Computed values

We ran r2SCAN+rVV10 on a (11$\bar{2}$3) slab of CdGa$_{4}$Bi$_{4}$S (space group R3m) and found that its surface energy is 0.6 J/m2. When Dy3BeCrS7 (space group P63) is calculated with r2SCAN and HSE06, the strongest infrared line is 167 cm-1, the strongest infrared line's intensity is 894 km/mol, the total infrared intensity is 5634 km/mol and the highest polar longitudinal frequency is 555 cm-1.